Task: estimate the r2SCAN+rVV10 shifted to the HSE06 gap result for orthorhombic Sc2CaTe4 (space group Imma).
Answer: computed absorption onset relative to the band gap 0.76 eV, direct absorption onset at α = 10 μm⁻¹ 2.14 eV, direct optical absorption coefficient α at λ = 589 nm 8.5 per μm and limiting efficiency of a 0.5-micrometre-thick solar cell based on the direct absorption spectrum 18.2 %

Q: What does r2SCAN shifted to the HSE06 gap give for monoclinic BaNa2Rb2F7 (space group C2/m)?
A: The computed absorption onset relative to the band gap is 0.00 eV, the direct absorption onset at α = 10 μm⁻¹ is 1.51 eV and the limiting efficiency of a 0.5-micrometre-thick solar cell based on the direct absorption spectrum is 30.2 %.

Task: estimate the r2SCAN shifted to the HSE06 gap result for orthorhombic PuCrIn2O8 (space group Cmmm).
Answer: computed absorption onset relative to the band gap 0.30 eV, direct absorption onset at α = 10 μm⁻¹ 2.98 eV, direct optical absorption coefficient α at λ = 589 nm 2.1 per μm and limiting efficiency of a 0.5-micrometre-thick solar cell based on the direct absorption spectrum 17.1 %

Q: What does r2SCAN shifted to the HSE06 gap+SOC give for orthorhombic LuSeAt (space group Pmmn)?
A: The computed absorption onset relative to the band gap is 0.44 eV, the direct absorption onset at α = 10 μm⁻¹ is 2.97 eV, the direct optical absorption coefficient α at λ = 589 nm is 0.00 per μm and the limiting efficiency of a 0.5-micrometre-thick solar cell based on the direct absorption spectrum is 10.5 %.